DFT results

According to HSE06+SOC, positive charge carriers (holes) in RuBiSe (P2_1/c) has a S (900 K, doping 1e+18 cm⁻³) of 163 uV/K, a S (900 K, doping 1e+19 cm⁻³) of 483 uV/K, a S (900 K, doping 1e+20 cm⁻³) of 316 uV/K and a S (900 K, doping 1e+21 cm⁻³) of 142 uV/K.

According to r2SCAN+SOC, holes in Ba4InTaO8 (Cmmm) has a S (900 K, doping 1e+18 cm⁻³) of 860 uV/K, a S (900 K, doping 1e+19 cm⁻³) of 662 uV/K, a S (900 K, doping 1e+20 cm⁻³) of 464 uV/K and a S (900 K, doping 1e+21 cm⁻³) of 270 uV/K.

At the r2SCAN+SOC level, positive charge carriers (holes) in BaP3 (C2/m) (remark: The undoped crystal's own electrons and holes change the coefficient by 10 μV/K or more up to 10¹⁸ per cm³ at 600 K and up to 10¹⁹ at 900 K, and the second set's often at heavier doping and lower temperature too. Those values, of which some even have their sign reversed, hang on the gap, and on giving electrons and holes the same relaxation time. r2SCAN usually makes a gap too narrow. HSE06 gives these bands a gap of 1.16 eV) shows a S (900 K, doping 1e+18 cm⁻³) of -123 uV/K, a S (900 K, doping 1e+19 cm⁻³) of 467 uV/K, a S (900 K, doping 1e+20 cm⁻³) of 366 uV/K and a S (900 K, doping 1e+21 cm⁻³) of 176 uV/K.

According to HSE06+SOC, positive charge carriers (holes) in Ga2In6PdO8 (Fm-3m) (remark: The holes are so heavy that they may hop rather than move in bands, which the calculation assumes) has a S (900 K, doping 1e+18 cm⁻³) of 889 uV/K, a S (900 K, doping 1e+19 cm⁻³) of 691 uV/K, a S (900 K, doping 1e+20 cm⁻³) of 492 uV/K and a S (900 K, doping 1e+21 cm⁻³) of 291 uV/K.

According to r2SCAN+SOC, positive charge carriers (holes) in Ca6Se5S (C2/m) has a S (900 K, doping 1e+18 cm⁻³) of 645 uV/K, a S (900 K, doping 1e+19 cm⁻³) of 448 uV/K, a S (900 K, doping 1e+20 cm⁻³) of 256 uV/K and a S (900 K, doping 1e+21 cm⁻³) of 108 uV/K.

At the r2SCAN+SOC level, electron carriers in rocksalt LaSb (remark: The undoped crystal's own electrons and holes change the coefficient by 10 μV/K or more up to 10²⁰ per cm³ at 300 K, up to 10²⁰ at 600 K and up to 10²⁰ at 900 K, and the second set's often at heavier doping and lower temperature too. Those values hang on the overlap, and on giving electrons and holes the same relaxation time. r2SCAN can close a real gap. HSE06 gives these bands no gap) shows a S (900 K, doping 1e+18 cm⁻³) of -26 uV/K, a S (900 K, doping 1e+19 cm⁻³) of -27 uV/K, a S (900 K, doping 1e+20 cm⁻³) of -40 uV/K and a S (900 K, doping 1e+21 cm⁻³) of -61 uV/K.

According to HSE06+SOC, positive charge carriers (holes) in P (P-3m1) has a S (900 K, doping 1e+18 cm⁻³) of 14 uV/K, a S (900 K, doping 1e+19 cm⁻³) of 426 uV/K, a S (900 K, doping 1e+20 cm⁻³) of 264 uV/K and a S (900 K, doping 1e+21 cm⁻³) of 84 uV/K.

At the HSE06+SOC level, electron carriers in Ga2ZnSiAs4 (I-42m) shows a S (900 K, doping 1e+18 cm⁻³) of -574 uV/K, a S (900 K, doping 1e+19 cm⁻³) of -381 uV/K, a S (900 K, doping 1e+20 cm⁻³) of -221 uV/K and a S (900 K, doping 1e+21 cm⁻³) of -114 uV/K.

At the HSE06+SOC level, electrons in BaIrIn4 (Pmma) shows a S (900 K, doping 1e+18 cm⁻³) of 13 uV/K, a S (900 K, doping 1e+19 cm⁻³) of 13 uV/K, a S (900 K, doping 1e+20 cm⁻³) of 13 uV/K and a S (900 K, doping 1e+21 cm⁻³) of 14 uV/K.

At the HSE06+SOC level, electron carriers in Mg3Te2Se (Cc) shows a S (900 K, doping 1e+18 cm⁻³) of -458 uV/K, a S (900 K, doping 1e+19 cm⁻³) of -270 uV/K and a S (900 K, doping 1e+20 cm⁻³) of -147 uV/K.

At the r2SCAN+SOC level, positive charge carriers (holes) in Ga2Ca2GeO7 (P2_1) (remark: The holes are so heavy that they may hop rather than move in bands, which the calculation assumes) shows a S (900 K, doping 1e+18 cm⁻³) of 837 uV/K, a S (900 K, doping 1e+19 cm⁻³) of 639 uV/K, a S (900 K, doping 1e+20 cm⁻³) of 440 uV/K and a S (900 K, doping 1e+21 cm⁻³) of 245 uV/K.

At the HSE06+SOC level, electron carriers in NiNbAs (Pnma) shows a S (900 K, doping 1e+18 cm⁻³) of 3 uV/K, a S (900 K, doping 1e+19 cm⁻³) of 3 uV/K, a S (900 K, doping 1e+20 cm⁻³) of -3 uV/K and a S (900 K, doping 1e+21 cm⁻³) of -48 uV/K.

According to HSE06+SOC, electron carriers in InSc3S6 (R3) has a S (900 K, doping 1e+18 cm⁻³) of -728 uV/K, a S (900 K, doping 1e+19 cm⁻³) of -529 uV/K, a S (900 K, doping 1e+20 cm⁻³) of -331 uV/K and a S (900 K, doping 1e+21 cm⁻³) of -136 uV/K.

At the r2SCAN+SOC level, positive charge carriers (holes) in LiRbS (P4/nmm) shows a S (900 K, doping 1e+18 cm⁻³) of 820 uV/K, a S (900 K, doping 1e+19 cm⁻³) of 622 uV/K, a S (900 K, doping 1e+20 cm⁻³) of 425 uV/K and a S (900 K, doping 1e+21 cm⁻³) of 237 uV/K.

At the HSE06+SOC level, positive charge carriers (holes) in BiS2 (P2_1) shows a S (900 K, doping 1e+18 cm⁻³) of 509 uV/K, a S (900 K, doping 1e+19 cm⁻³) of 528 uV/K, a S (900 K, doping 1e+20 cm⁻³) of 334 uV/K and a S (900 K, doping 1e+21 cm⁻³) of 144 uV/K.

According to r2SCAN+SOC, electrons in BaYAuTeSe2 (Cmcm) (remark: The undoped crystal's own electrons and holes change the coefficient by 10 μV/K or more up to 10¹⁸ per cm³ at 900 K, and the second set's often at heavier doping and lower temperature too. Those values hang on the gap, and on giving electrons and holes the same relaxation time. r2SCAN usually makes a gap too narrow. HSE06 gives these bands a gap of 1.43 eV) has a S (900 K, doping 1e+18 cm⁻³) of -622 uV/K, a S (900 K, doping 1e+19 cm⁻³) of -462 uV/K, a S (900 K, doping 1e+20 cm⁻³) of -267 uV/K and a S (900 K, doping 1e+21 cm⁻³) of -94 uV/K.

At the r2SCAN+SOC level, electron carriers in wurtzite-stannite ZnAg2GeS4 shows a S (900 K, doping 1e+18 cm⁻³) of -437 uV/K, a S (900 K, doping 1e+19 cm⁻³) of -246 uV/K and a S (900 K, doping 1e+20 cm⁻³) of -100 uV/K.

At the HSE06+SOC level, positive charge carriers (holes) in B2 AlIr (Pm-3m) shows a S (900 K, doping 1e+18 cm⁻³) of -8 uV/K, a S (900 K, doping 1e+19 cm⁻³) of -8 uV/K, a S (900 K, doping 1e+20 cm⁻³) of -8 uV/K and a S (900 K, doping 1e+21 cm⁻³) of -4 uV/K.

According to r2SCAN+SOC, positive charge carriers (holes) in W2Ca3N6 (I4/mmm) (remark: The undoped crystal's own electrons and holes change the coefficient by 10 μV/K or more up to 10²¹ per cm³ at 300 K, up to 10²¹ at 600 K and up to 10²¹ at 900 K, and the second set's often at heavier doping and lower temperature too. Those values hang on the overlap, and on giving electrons and holes the same relaxation time. r2SCAN can close a real gap. HSE06 gives these bands no gap) has a S (900 K, doping 1e+18 cm⁻³) of 5 uV/K, a S (900 K, doping 1e+19 cm⁻³) of 5 uV/K, a S (900 K, doping 1e+20 cm⁻³) of 6 uV/K and a S (900 K, doping 1e+21 cm⁻³) of 10 uV/K.

According to HSE06+SOC, positive charge carriers (holes) in ScCuBaTe3 (Cmcm) has a S (900 K, doping 1e+18 cm⁻³) of 246 uV/K, a S (900 K, doping 1e+19 cm⁻³) of 329 uV/K and a S (900 K, doping 1e+20 cm⁻³) of 173 uV/K.

At the r2SCAN+SOC level, holes in HgCdO2 (C2/m) (remark: The undoped crystal's own electrons and holes change the coefficient by 10 μV/K or more up to 10¹⁸ per cm³ at 900 K, and the second set's often at heavier doping and lower temperature too. Those values hang on the gap, and on giving electrons and holes the same relaxation time. r2SCAN usually makes a gap too narrow. HSE06 gives these bands a gap of 1.97 eV) shows a S (900 K, doping 1e+18 cm⁻³) of 416 uV/K, a S (900 K, doping 1e+19 cm⁻³) of 635 uV/K, a S (900 K, doping 1e+20 cm⁻³) of 444 uV/K and a S (900 K, doping 1e+21 cm⁻³) of 247 uV/K.

At the HSE06+SOC level, positive charge carriers (holes) in ordered Hg0.75Cd0.25S (I-42m) shows a S (900 K, doping 1e+18 cm⁻³) of 493 uV/K, a S (900 K, doping 1e+19 cm⁻³) of 511 uV/K, a S (900 K, doping 1e+20 cm⁻³) of 318 uV/K and a S (900 K, doping 1e+21 cm⁻³) of 138 uV/K.

At the HSE06+SOC level, positive charge carriers (holes) in K2B12H12 (Fm-3) (remark: The holes are so heavy that they may hop rather than move in bands, which the calculation assumes) shows a S (900 K, doping 1e+18 cm⁻³) of 969 uV/K, a S (900 K, doping 1e+19 cm⁻³) of 770 uV/K, a S (900 K, doping 1e+20 cm⁻³) of 572 uV/K and a S (900 K, doping 1e+21 cm⁻³) of 374 uV/K.

According to r2SCAN+SOC, electrons in NbSbO4 (Pnna) has a S (900 K, doping 1e+18 cm⁻³) of -770 uV/K, a S (900 K, doping 1e+19 cm⁻³) of -572 uV/K, a S (900 K, doping 1e+20 cm⁻³) of -375 uV/K and a S (900 K, doping 1e+21 cm⁻³) of -188 uV/K.